Meep, on r2SCAN+U with the gap of HSE06 gives triclinic nickel metavanadate a wire-grid extinction ratio at 248 nm of 40.4 dB and a wire-grid transmittance at 248 nm of 42 %.
Meep, on r2SCAN with the gap of HSE06 gives bixbyite indium(III) oxide (Ia-3) a wire-grid extinction ratio at 248 nm of 7.2 dB and a wire-grid transmittance at 248 nm of 74 %.
an index that was given by hand gives SrZnBi2 (I4/mmm) (gap: HSE06, wavelength: 248, period: 100, width: 30, height: 150) (remark: with an index that was given by hand) a wire-grid extinction ratio at 248 nm of 18.8 dB, a wire-grid transmittance at 248 nm of 50 %, a film's refractive index n at 248 nm of 0.89 and a film's extinction coefficient k at 248 nm of 2.52.
Meep, on r2SCAN with the gap of HSE06 predicts that LiZr3TaN6 (Ia-3) has a wire-grid extinction ratio at 248 nm of 57.2 dB and a wire-grid transmittance at 248 nm of 41 %.